[PET-OMat-S (machine-learned potential)] Ag1 Pt1 Y2 in Amm2, #38: arithmetic mean of the Voigt and Reuss shear moduli = 24.03 GPa, E_Hill = 65.68 GPa, Poisson's ratio νH in the Hill approximation = 0.367, polycrystalline longitudinal sound velocity = 3.668 km s⁻¹, polycrystalline transverse sound velocity = 1.682 km s⁻¹, Debye temperature from elastic constants = 197.0 K
[DD-RSH-CAM] WSeS (tungsten sulfoselenide) in P-3m1, #164, Se vacancy (V_{Se}): (0/−) thermodynamic transition level above the valence band edge = 1.15 eV, (0/−) thermodynamic transition level below the conduction band edge = 0.25 eV
[DFT-r2SCAN] Ga4 Pd3 Ti1 Y2 in P-4m2, #115: bare conduction-electron plasma energy Ep = 4.01 eV, smallest principal Drude plasma energy ħω_p = 2.83 eV, lowest bulk plasmon energy = 13.84 eV, Q_LSP (−ε′/ε″) at 633 nm = 0.72, fraction of incident sunlight absorbed by an opaque specimen = 36 %, daylight transmittance of a 10 nm film = 33 %
[DFT-r2SCAN] Ca1 Mg1 Si2 in Pnma, #62: average volume per atom = 21 Å^3/atom
[r²SCAN with HSE06 band edges] Ag2 Al1 Ga1 S4 in I-4, #82, Ga-on-Ag antisite defect (Ga_{Ag}), 2a (0, 0, 0) (remark: further charges may be stable): (2+/+) thermodynamic transition level above the valence band edge = 1.43 eV, (2+/+) thermodynamic transition level below the conduction band edge = 1.28 eV, (+/0) thermodynamic transition level above the valence band edge = 1.51 eV, (+/0) thermodynamic transition level below the conduction band edge = 1.20 eV
[r²SCAN+rVV10 with HSE06 band edges] MgTe (magnesium telluride) in F-43m, #216, O substitutional on Te (O_{Te}), at the allowed chemical potentials that minimize its formation energy: defect formation energy at the valence band maximum (q = +1) = 2.19 eV, defect formation energy at the valence band maximum (q = 0) = 2.37 eV, defect formation energy at the valence band maximum (q = -1) = 5.21 eV, defect formation energy at the valence band maximum (q = -2) = 8.64 eV
[DFT-r2SCAN] Al1 Pd1 Pt1 in Pnma, #62: avg. Bader vol. (Pd) = 17.5 Å³, avg. Bader vol. (Pt) = 20.5 Å³, avg. Bader vol. (Al) = 5.3 Å³
[DFT-HSE06] fluorite-type AuIn2, Ge substitutional on Au (Ge_{Au}), 1 out of 8 (remark: doubtful): energy of substitution = 1.3 eV
[Boltzmann equation in r²SCAN] B4 Ba1 Hf2 O12 Pb1 in R-3c, #167: relative coherence contribution to the lattice thermal conductivity at 300 K (BTE, r2SCAN) = 26.16 %, lattice thermal conductivity anisotropy ratio κ_max/κ_min at 300 K (BTE, r2SCAN) = 1.51, minimum over directions of the lattice thermal conductivity κl at 300 K from r2SCAN Boltzmann transport = 1.26 W/mK, r2SCAN average phonon linewidth-to-frequency ratio at 300 K = 3.3 %, average lattice thermal conductivity at 300 K from the Boltzmann transport equation with r2SCAN = 1.69 W/mK
[DD-RSH-CAM] In2 S1 Se2 in I41md, #109, S-on-In antisite defect (S_{In}) (remark: From another starting structure this defect rearranged the whole cell, so a lower form exists, its energies are upper limits, and its levels may be wrong): (3+/2+) thermodynamic transition level above the valence band edge = 0.35 eV, (3+/2+) thermodynamic transition level below the conduction band edge = 2.74 eV, (2+/+) thermodynamic transition level above the valence band edge = 0.41 eV, (2+/+) thermodynamic transition level below the conduction band edge = 2.68 eV, (+/0) thermodynamic transition level above the valence band edge = 1.02 eV, (+/0) thermodynamic transition level below the conduction band edge = 2.07 eV
[DFT-r2SCAN] Al1 Be1 Fe1 V1 in F-43m, #216: E_above_hull = 57 meV/atom, cohesive energy Ec = 4.40 eV atom⁻¹, calculated density = 5.35 g/cm³
[DFT-r2SCAN] YSc3S6 in P21/m, at 600 K: a-axis κph within one 100 nm crystallite = 1.0 W/mK, grain-interior phonon thermal conductivity parallel to b at 100 nm grain size = 2.2 W/mK, intragranular κ_lat along the c axis (grain size 100 nm) = 1.4 W/mK
[DFT-PBEsol] Bi2 Ca1 O6 Zr1 in R3, #146, external pressure of 6 GPa: lowest optical phonon frequency at Γ (imaginary shown as negative) = 92.93 cm^-1, mean high-frequency relative permittivity = 5.940, static refractive index n(0) averaged over directions = 2.437, birefringence (ne − no) = -0.092
[DFT-r2SCAN] Al1 C2 V3 in P63/mmc, #194: √⟨u_c²⟩ of V at 298 K = 0.051 Å, V RMS displacement ⊥ c at 298 K = 0.050 Å, √⟨u_c²⟩ of Al at 298 K = 0.061 Å, Al RMS displacement ⊥ c at 298 K = 0.077 Å, √⟨u_c²⟩ of C at 298 K = 0.060 Å, C RMS displacement ⊥ c at 298 K = 0.055 Å
[DFT-r2SCAN] Ni1 Pb3 Pr5 in P63/mcm, #193: D(EF) = 0.78 per eV per atom
[DFT-HSE06] CoMnAlO4 in P4122: calculated min. direct gap = 2.72 eV
[DFT-HSE06] SrNbAsO6 in P312: electronic contribution to the dielectric constant = 3.60, index of refraction = 1.90, optical anisotropy Δn = 0.285, reflectivity below the band gap = 0.096, clamped-ion polarisability = 13.5 Å³ per formula unit
[HSE06+D3(BJ)] F1 I1 O2 Tl2 in Pmm2, #25: average volume per atom = 19 Å^3/atom
[r²SCAN+rVV10] Ag2 Cs2 Po4 Zr1 in C222, #21: nearest-neighbour bond length d(Zr–Po) = 2.85 Å, nearest-neighbour bond length d(Ag–Po) = 2.89 Å, nearest-neighbour bond length d(Cs–Po) = 3.97 Å
[r²SCAN+rVV10 with HSE06 band edges] Cd1 Te2 Zn1 in I-42d, #122, Te-on-Cd antisite defect (Te_{Cd}): PL FWHM (300 K, hole capture, initial charge -1) = 0.46 eV
[r²SCAN+rVV10] Hf1 Se2 Te2 Ti1 in P3m1, #156, under biaxial strain of +2% in the (0001) plane, other dimensions fixed: lowest optical phonon frequency at Γ (imaginary shown as negative) = 20.20 cm^-1
[DFT-r2SCAN] Al3 Pd12 Zn1 in P4/mmm, #123: calculated E_gap = 0.0 eV
[DFT-r2SCAN] Ba2 O6 Ru1 Tb1 in Fm-3m, #225 (remark: 4f levels left out): E_above_hull = 0.0 meV/atom, calculated density = 7.13 g/cm³, total mag. moment w/o 4f contribution = 0.00 μB per formula unit
[HSE06 with r²SCAN's spin-orbit shift] WSi2N4/Mo0.75W0.25Te2 heterobilayer: calculated Eg(Mo0.75W0.25Te2) = 1.328 eV, calculated Eg(WSi2N4) = 2.730 eV
[DFT-r2SCAN] B2 Co2 N3 Y3 in I4/mmm, #139: bare conduction-electron plasma energy Ep = 2.47 eV, smallest principal Drude plasma energy ħω_p = 1.94 eV, lowest bulk plasmon energy = 13.04 eV, fraction of incident sunlight absorbed by an opaque specimen = 59 %, daylight transmittance of a 10 nm film = 41 %, bandwidth of hyperbolic dispersion = 0.00 eV
[r²SCAN+D3(BJ)-ATM] Mo1 Nb1 P3 V1 in R3, #146, biaxial ε∥ = +0.8%, (0001) plane: density of electronic states g(E) within roughly 0.2 eV on either side of the Fermi level = 0.479 states/eV per atom, energy difference ΔE with respect to the unstrained lattice = 1.513 meV/atom, average in-plane stress (σxx + σyy)/2 (tensile > 0) = 2.255 GPa
[r²SCAN+SOC] Cu2 Li1 P2 Sm1 in P-3m1, #164, valence-band holes (remark: The undoped crystal's own electrons and holes change the coefficient by 10 μV/K or more up to 10²¹ per cm³ at 300 K, up to 10²¹ at 600 K and up to 10²¹ at 900 K, and the second set's often at heavier doping and lower temperature too. Those values, of which some even have their sign reversed, hang on the overlap, and on giving electrons and holes the same relaxation time. r2SCAN can close a real gap. In the DFT code and without spin-orbit coupling, HSE06 gives these bands no gap): (S²σ/τ)_max at T = 300 K = 1.5 ×10¹⁰ W/(m K² s), (S²σ/τ)_max at T = 600 K = 5.9 ×10¹⁰ W/(m K² s), (S²σ/τ)_max at T = 900 K = 13 ×10¹⁰ W/(m K² s)
[DFT-r2SCAN] Cr2 V4 W3 in C2/m, #12: bare conduction-electron plasma energy Ep = 5.75 eV, smallest principal Drude plasma energy ħω_p = 5.58 eV, lowest bulk plasmon energy = 11.33 eV, fraction of incident sunlight absorbed by an opaque specimen = 35 %, daylight transmittance of a 10 nm film = 15 %, bandwidth of hyperbolic dispersion = 0.00 eV
[DFT-r2SCAN] Ba4 Mo3 O10 in I4/mmm, #139: enthalpy of formation = -2.7 eV atom⁻¹
[DFT-HSE06] Cs2Yb2SbP in P4mm: calculated min. direct gap = 1.72 eV, bandgap calculated with spin–orbit coupling (SOC) = 1.11 eV, calculated lowest direct bandgap including spin-orbit interaction = 1.17 eV
[r²SCAN+rVV10] chalcopyrite ZnSnAs2 in I-42d, (101) surface: specific surface energy = 0.8 J m⁻²
[DFT-r2SCAN] Mg4 N4 Ti1 in P-1, #2: nearest-neighbour bond length d(Ti–N) = 1.89 Å, nearest-neighbour bond length d(Mg–N) = 2.05 Å